Calculated properties

| Compound | Space group | Functional | Result |
|---|---|---|---|
| MgPtCl6 | C2/m | r2SCAN+rVV10 | energy above the convex hull 42 meV/atom; cohesive energy 3.17 eV/atom; ρ 3.92 g cm⁻³; E_form (SOC) -1.204 eV/atom |
| Cs2Pt(IO3)6 | R-3, No. 148 | r2SCAN | energy above the convex hull 0.0 meV/atom; cohesive energy 3.02 eV/atom; ρ 5.43 g cm⁻³; E_form (SOC) -0.580 eV/atom |
| Ba2AlNbS6 | R-3m, No. 166 | r2SCAN | energy above the convex hull 87 meV/atom; cohesive energy 4.85 eV/atom; ρ 4.22 g cm⁻³ |
| C6H7ClN2O2 | P-1, No. 2 | r2SCAN+rVV10 | energy above the convex hull 369 meV/atom; cohesive energy 4.61 eV/atom; ρ 1.64 g cm⁻³ |
| C5H3AgBrNO3S | C2/c | r2SCAN+rVV10 | energy above the convex hull 323 meV/atom; cohesive energy 4.74 eV/atom; ρ 3.14 g cm⁻³ |
| NaYRuH6 | F-43m, No. 216 | r2SCAN | energy above the convex hull 0.0 meV/atom; cohesive energy 3.43 eV/atom; ρ 4.25 g cm⁻³ |
| Bi4As2S3 | P-3m1, No. 164 | r2SCAN+rVV10 | energy above the convex hull 60 meV/atom; cohesive energy 3.05 eV/atom; ρ 7.57 g cm⁻³; E_form (SOC) -0.106 eV/atom |
| potassium hydrogen selenite | P-1, No. 2 | r2SCAN | energy above the convex hull 0.0 meV/atom; cohesive energy 3.66 eV/atom; ρ 3.25 g cm⁻³ |
| K2AgCeCl8 | P-1, No. 2 | r2SCAN+rVV10 | energy above the convex hull 61 meV/atom; cohesive energy 3.50 eV/atom; ρ 2.82 g cm⁻³ |
| YbTcSi2O7 | C2, No. 5 | r2SCAN | energy above the convex hull 72 meV/atom; cohesive energy 6.15 eV/atom; ρ 5.60 g cm⁻³; E_form (SOC) -2.745 eV/atom |
| Ga3ZrI7 | Cm, No. 8 | r2SCAN+rVV10 | energy above the convex hull 82 meV/atom; cohesive energy 2.90 eV/atom; ρ 4.73 g cm⁻³; E_form (SOC) -0.590 eV/atom |
| Ba3H5Br | Cmcm, No. 63 | r2SCAN | energy above the convex hull 23 meV/atom; cohesive energy 3.09 eV/atom; ρ 4.35 g cm⁻³ |
| Sr(ClO4)2·9H2O | Cmcm, No. 63 | r2SCAN+rVV10 | energy above the convex hull 16 meV/atom; cohesive energy 3.50 eV/atom; ρ 2.19 g cm⁻³ |
| CH4N5Cl | Cc, No. 9 | r2SCAN+rVV10 | energy above the convex hull 262 meV/atom; cohesive energy 3.99 eV/atom; ρ 1.61 g cm⁻³ |
| SrNpIrO6 | P-31c, No. 163 | r2SCAN+U | energy above the convex hull 110 meV/atom; ρ 7.53 g cm⁻³ |
| K2BaPu2O7 | I4/mmm | r2SCAN | energy above the convex hull 11 meV/atom; cohesive energy 5.34 eV/atom; ρ 6.57 g cm⁻³; E_form (SOC) -2.885 eV/atom |
| ordered In0.5Al0.5N | Pmc2_1, No. 26 | r2SCAN | energy above the convex hull 39 meV/atom; cohesive energy 4.72 eV/atom; ρ 5.52 g cm⁻³ |
| Sr2Ir3O8 | C2/m | r2SCAN | energy above the convex hull 27 meV/atom; cohesive energy 5.28 eV/atom; ρ 8.02 g cm⁻³; E_form (SOC) -1.637 eV/atom |
| C2H13NO12Se2U | P-1, No. 2 | r2SCAN+rVV10 | energy above the convex hull 280 meV/atom; cohesive energy 4.11 eV/atom; ρ 3.37 g cm⁻³; E_form (SOC) -1.012 eV/atom |
| K2CdPdO4 | P2/m, No. 10 | r2SCAN | energy above the convex hull 25 meV/atom; cohesive energy 3.42 eV/atom; ρ 5.36 g cm⁻³ |
| BaNiSc2S4 | Cmcm | r2SCAN | energy above the convex hull 65 meV/atom; cohesive energy 5.28 eV/atom; ρ 4.28 g cm⁻³ |
| RbGeClF2 | P21/m | r2SCAN+rVV10 | energy above the convex hull 66 meV/atom; cohesive energy 3.88 eV/atom; ρ 3.39 g cm⁻³ |
| CsGdO2 | R-3m, No. 166 | r2SCAN | energy above the convex hull 0.0 meV/atom; cohesive energy 5.40 eV/atom; ρ 6.99 g cm⁻³ |
| NiCoMnF6 | P4_2nm, No. 102 | r2SCAN+U | energy above the convex hull 3 meV/atom; ρ 4.42 g cm⁻³ |